DFT results

At the DFT (r2SCAN) level, IrOs2O6 in P42/mnm (plane: (0 0 1), along: 1 0 0) shows an ideal shear strength of the (001) planes along a of 39.3 GPa and a shear strain at the peak stress of 38 %.